With r²SCAN+rVV10, we obtain for the (001) surface of HgZnTe2 [P-4m2] (ending in half a plane of Hg over Te) a tensile surface stress τ averaged over in-plane directions of 0.2 N/m.
Calculations on the Pt₂ZnAl(001) surface [P4/mmm] (terminated by half a layer of Zn, with Pt beneath) with r²SCAN yield a tensile surface stress τ averaged over in-plane directions of 0.0 N/m.
Calculations on the Pt₇Zn₁₂(010) surface [Pbam] (PtZn-terminated, with Zn beneath) with r²SCAN yield a tensile surface stress τ averaged over in-plane directions of 0.4 N/m.
Calculations on the BaCu₂Ga(0001) surface [R3̄m] (terminated by half a layer of Ba, with Cu beneath) with r²SCAN yield a tensile surface stress τ averaged over in-plane directions of 0.4 N/m.
With r²SCAN+rVV10, we obtain for the (001) surface of CuZn(OH)3Cl [P21/m] (ending in Cl over 3 H) a tensile surface stress τ averaged over in-plane directions of 0.0 N/m.
Calculations on the TbPdIn(101̄0) surface [P6̄2m] (terminated by half a layer of TbPdIn, with In beneath) with r²SCAN yield a tensile surface stress τ averaged over in-plane directions of 0.9 N/m.
Calculations on the CrNiP(100) surface [Pnma] (Cr-terminated, with Ni beneath) with r²SCAN yield a tensile surface stress τ averaged over in-plane directions of -0.2 N/m.
Calculations on the Cd₂OS(101) surface [I4̄2d] (terminated by half a layer of Cd, with S beneath) with r²SCAN yield a tensile surface stress τ averaged over in-plane directions of 1.3 N/m.
With r²SCAN+U+rVV10, we obtain for the MnSeO₄·5H₂O(011) surface [P1̄] (terminated by O (out of OH), with half a layer of H, H (out of OH) and H beneath) a tensile surface stress τ averaged over in-plane directions of 0.4 N/m.
With r²SCAN, we obtain for the (001) surface of Mn2B3 [Cmcm] (ending in Mn2B3 over Mn2B3) a tensile surface stress τ averaged over in-plane directions of 4.1 N/m.
With r²SCAN, we obtain for the Dy₂Ni₂Al(101) surface [Immm] (terminated by half a layer of Al, with Dy beneath) a tensile surface stress τ averaged over in-plane directions of 1.5 N/m.
Calculations on the YbPdIn₂(010) surface [Cmcm] (Pd-terminated, with 2 In beneath) with r²SCAN yield a tensile surface stress τ averaged over in-plane directions of 1.1 N/m.